formula	space group	method	result
La3SnN	Pm-3m	r2SCAN	cell volume 133.5 Å³; number of formula units Z 1
BiSbTe3	P2/m	PBE+D3(BJ)	cell volume (10 atoms) 326.5 Å³